Within r²SCAN, orthorhombic Ba₃ZnB₅O₁₀(PO₄) (BZBP) (Pmn2₁, No. 31) (600 K) is found to have a phonon frequency below which 50% of the heat is carried of 50 1/cm and a phonon frequency below which 90% of the heat is carried of 615 1/cm.

Within r²SCAN, TlCr$_{3}$S$_{5}$ (C2/m) (at a temperature of 300 K) is found to have a phonon frequency below which 50% of the heat is carried of 126 1/cm and a phonon frequency below which 90% of the heat is carried of 204 1/cm.

Within r2SCAN+U, Zn2CrV3O8 (R-3) (at 300 K) is found to have a phonon frequency below which 50% of the heat is carried of 75 1/cm and a phonon frequency below which 90% of the heat is carried of 213 1/cm.

Within r2SCAN+rVV10, FeNbS$_{5}$ (P2$_{1}$/m) (at a temperature of 600 K) is found to have a phonon frequency below which 50% of the heat is carried of 54 1/cm and a phonon frequency below which 90% of the heat is carried of 169 1/cm.

Within r2SCAN+U, TmCrTeO6 (P-31c) (at 300 K) is found to have a phonon frequency below which 50% of the heat is carried of 70 1/cm and a phonon frequency below which 90% of the heat is carried of 203 1/cm.

Within r²SCAN, stannite copper zinc germanium sulfide (at a temperature of 600 K) is found to have a phonon frequency below which 50% of the heat is carried of 43 1/cm and a phonon frequency below which 90% of the heat is carried of 76 1/cm.

Within r²SCAN, YScIrO$_{6}$ (P$\bar{3}$1c) (at a temperature of 300 K) is found to have a phonon frequency below which 50% of the heat is carried of 62 1/cm and a phonon frequency below which 90% of the heat is carried of 141 1/cm.

Within r²SCAN, Ni3Si (Pm-3m) (at 300 K) is found to have a phonon frequency below which 50% of the heat is carried of 109 1/cm and a phonon frequency below which 90% of the heat is carried of 235 1/cm.

Al$_{2}$BiSb (I$\bar{4}$2d) (at a temperature of 300 K) was studied in r2SCAN+rVV10, where its phonon frequency below which 50% of the heat is carried equals 36 1/cm and its phonon frequency below which 90% of the heat is carried equals 82 1/cm.

Zr2O(PO4)2 (Cmce) (at 600 K) was studied in r²SCAN, where its phonon frequency below which 50% of the heat is carried equals 80 1/cm and its phonon frequency below which 90% of the heat is carried equals 292 1/cm.

Sr$_{2}$MgP$_{2}$ (Cmc2$_{1}$) (at a temperature of 600 K) was studied in r2SCAN+rVV10, where its phonon frequency below which 50% of the heat is carried equals 49 1/cm and its phonon frequency below which 90% of the heat is carried equals 136 1/cm.

Within r2SCAN+rVV10, MnV$_{2}$Se$_{4}$S$_{2}$ (R3m) (at a temperature of 600 K) is found to have a phonon frequency below which 50% of the heat is carried of 71 1/cm and a phonon frequency below which 90% of the heat is carried of 139 1/cm.

Mg$_{3}$In$_{2}$Se$_{6}$ (R3) (at a temperature of 300 K) was studied in r2SCAN+rVV10, where its phonon frequency below which 50% of the heat is carried equals 28 1/cm and its phonon frequency below which 90% of the heat is carried equals 73 1/cm.

Li$_{2}$FeF$_{5}$ (C2/c) (at a temperature of 300 K) was studied in r2SCAN+U, where its phonon frequency below which 50% of the heat is carried equals 66 1/cm and its phonon frequency below which 90% of the heat is carried equals 272 1/cm.

MgBeSn$_{2}$P$_{4}$ (I$\bar{4}$) (at a temperature of 300 K) was studied in r²SCAN, where its phonon frequency below which 50% of the heat is carried equals 49 1/cm and its phonon frequency below which 90% of the heat is carried equals 103 1/cm.

Within r²SCAN, YWN$_{3}$ (C2/c) (at a temperature of 600 K) is found to have a phonon frequency below which 50% of the heat is carried of 54 1/cm and a phonon frequency below which 90% of the heat is carried of 164 1/cm.

Within r²SCAN, Li$_{4}$MoO$_{5}$ (P$\bar{1}$) (at a temperature of 300 K) is found to have a phonon frequency below which 50% of the heat is carried of 74 1/cm and a phonon frequency below which 90% of the heat is carried of 313 1/cm.

Within r2SCAN+rVV10, CdSe (R3m) (at 300 K) is found to have a phonon frequency below which 50% of the heat is carried of 29 1/cm and a phonon frequency below which 90% of the heat is carried of 75 1/cm.

Within r²SCAN, Rb4MgF6 (R-3c) (at 300 K) is found to have a phonon frequency below which 50% of the heat is carried of 33 1/cm and a phonon frequency below which 90% of the heat is carried of 161 1/cm.

Within r2SCAN+rVV10, BaI2 (P-62m) (at 300 K) is found to have a phonon frequency below which 50% of the heat is carried of 29 1/cm and a phonon frequency below which 90% of the heat is carried of 90 1/cm.

CsLi2BS3 (Pnma) (at 300 K) was studied in r²SCAN, where its phonon frequency below which 50% of the heat is carried equals 44 1/cm and its phonon frequency below which 90% of the heat is carried equals 265 1/cm.

Within r2SCAN+rVV10, Y2SeS2 (Immm) (at 600 K) is found to have a phonon frequency below which 50% of the heat is carried of 66 1/cm and a phonon frequency below which 90% of the heat is carried of 157 1/cm.

Within r2SCAN+rVV10, Ag$_{2}$MgP$_{2}$S$_{6}$ (C2/c) (at a temperature of 300 K) is found to have a phonon frequency below which 50% of the heat is carried of 37 1/cm and a phonon frequency below which 90% of the heat is carried of 139 1/cm.

In$_{2}$AlP$_{3}$ (I$\bar{4}$m2) (at a temperature of 300 K) was studied in r²SCAN, where its phonon frequency below which 50% of the heat is carried equals 46 1/cm and its phonon frequency below which 90% of the heat is carried equals 133 1/cm.

ZrMoO4 (C2/m) (at 600 K) was studied in r2SCAN+U, where its phonon frequency below which 50% of the heat is carried equals 98 1/cm and its phonon frequency below which 90% of the heat is carried equals 267 1/cm.

Sc$_{2}$GeO$_{5}$ (C2/c) (at a temperature of 600 K) was studied in r²SCAN, where its phonon frequency below which 50% of the heat is carried equals 67 1/cm and its phonon frequency below which 90% of the heat is carried equals 154 1/cm.

K$_{2}$PtBr$_{4}$ (potassium tetrabromoplatinate(II)) (P4/mmm) (at a temperature of 300 K) was studied in r2SCAN+rVV10, where its phonon frequency below which 50% of the heat is carried equals 27 1/cm and its phonon frequency below which 90% of the heat is carried equals 86 1/cm.

Ag$_{2}$In$_{2}$GeO$_{6}$ (C2/m) (at a temperature of 300 K) was studied in r²SCAN, where its phonon frequency below which 50% of the heat is carried equals 56 1/cm and its phonon frequency below which 90% of the heat is carried equals 189 1/cm.

MnHfSb$_{2}$O$_{8}$ (Cmmm) (at a temperature of 600 K) was studied in r2SCAN+U, where its phonon frequency below which 50% of the heat is carried equals 78 1/cm and its phonon frequency below which 90% of the heat is carried equals 237 1/cm.

Within r2SCAN+U, Ba$_{3}$CoSb$_{2}$O$_{9}$ (P6$_{3}$/mmc) (at a temperature of 600 K) is found to have a phonon frequency below which 50% of the heat is carried of 80 1/cm and a phonon frequency below which 90% of the heat is carried of 402 1/cm.

Bi$_{2}$O$_{2}$(SO$_{4}$) (C2/c) (at a temperature of 300 K) was studied in r²SCAN, where its phonon frequency below which 50% of the heat is carried equals 56 1/cm and its phonon frequency below which 90% of the heat is carried equals 406 1/cm.

Yb$_{2}$CuGe$_{4}$O$_{12}$ (P$\bar{1}$) (at a temperature of 600 K) was studied in r²SCAN, where its phonon frequency below which 50% of the heat is carried equals 53 1/cm and its phonon frequency below which 90% of the heat is carried equals 226 1/cm.